Simulation summary

tetragonal ordered Hf0.5Ti0.5Se2 (I41/amd)
functional: PBE
volume of the conventional unit cell: 628.4 Å³
number of atoms in the cell: 24
volume per atom: 26.18 Å³

TiZrB2 (Amm2)
functional: HSE06
volume of the conventional unit cell: 95.93 Å³
number of atoms in the cell: 8
volume per atom: 11.99 Å³

tetragonal AgMg2GaSe4 (I-42m)
functional: r2SCAN
volume of the conventional unit cell: 409.4 Å³
number of atoms in the cell: 16

CoPtNi2Al2 (P4mm)
functional: PET-OMat-S (machine-learned potential)
volume of the conventional unit cell (6 atoms): 74.34 Å³
volume per atom: 12.39 Å³

orthorhombic Ca2Pd4GaGe (Pmn21)
functional: PBEsol
volume of the conventional unit cell (Z = 2): 288.3 Å³
volume per atom: 18.02 Å³

monoclinic CaMgSn2Se4 (P2/m)
functional: r²SCAN+rVV10
volume of the conventional unit cell: 203.1 Å³
number of atoms in the cell: 8

tetragonal BeMnTe2 (I-42d)
functional: LDA
volume of the conventional unit cell (Z = 4): 385.3 Å³

orthorhombic CaRhSn2 (Cmcm)
functional: r2SCAN
volume of the conventional unit cell (Z = 4): 355.7 Å³

hexagonal W2Cr3Ga (P63/mmc)
functional: revTPSS
volume of the conventional unit cell: 156.0 Å³
number of formula units Z: 2
volume per atom: 13.00 Å³

tetragonal Zr2PtCo3Si4 (P-4m2)
functional: HSE06
volume of the conventional unit cell (Z = 1): 137.1 Å³
volume per atom: 13.71 Å³

monoclinic TaNbVN3 (Cm)
functional: r²SCAN+SOC
volume of the conventional unit cell: 121.4 Å³
number of atoms in the cell: 12

cubic K2PtH6 (Fm-3m)
functional: PBEsol
volume of the conventional unit cell: 515.7 Å³
number of formula units Z: 4
volume per atom: 14.32 Å³

monoclinic Rb2Y2Ti3O10 (P21/c)
functional: r2SCAN
volume of the conventional unit cell (Z = 2): 449.1 Å³
volume per atom: 13.21 Å³

orthorhombic BaSrZrTiO6 (Pmmm)
functional: rigid-ion Morse (force field)
volume of the conventional unit cell: 134.9 Å³
number of formula units Z: 1

cubic ZrRuCoMg (F-43m)
functional: PBEsol
volume of the conventional unit cell: 239.7 Å³
number of formula units Z: 4

triclinic Sr3La2As4 (P1)
functional: r2SCAN
volume of the conventional unit cell (54 atoms): 1846 Å³

tetragonal Ca2TaSnO6 (P4/mmm)
functional: PBEsol
volume of the conventional unit cell (Z = 1): 130.7 Å³

triclinic Ag8Sb5As3S16 (P1)
functional: r2SCAN
volume of the conventional unit cell: 704.6 Å³
number of formula units Z: 1

trigonal Na3Os5Pb2 (P-3m1)
functional: r2SCAN
volume of the conventional unit cell: 1758 Å³
number of atoms in the cell: 80

monoclinic HfNbTe4 (P2/m)
functional: rev-vdW-DF2
volume of the conventional unit cell (Z = 1): 166.5 Å³

monoclinic CaCr2O6 (C2/m)
functional: PBEsol
volume of the conventional unit cell (Z = 2): 254.7 Å³

tetragonal CaZrPd2 (P4/mmm)
functional: r2SCAN
volume of the conventional unit cell: 82.33 Å³
number of formula units Z: 1

tetragonal Al2SiTe (I-42d)
functional: r²SCANh
volume of the conventional unit cell (Z = 4): 420.6 Å³

tetragonal Ba2Ag2FeO2Se2 (I4/mmm)
functional: r2SCAN
volume of the conventional unit cell: 365.2 Å³
number of atoms in the cell: 18